r²SCAN with the coupling to phonons run on cubic InY₃N (Pm3̄m) finished: Sommerfeld constant from r2SCAN with any spin-orbit coupling correction included = 5.65 mJ/(mol K²)
r²SCAN with the coupling to phonons run on tetragonal Zr₂YN₃ (I4/mmm), spin-orbit: if heavy finished: Sommerfeld constant from r2SCAN with any spin-orbit coupling correction included = 6.79 mJ/(mol K²)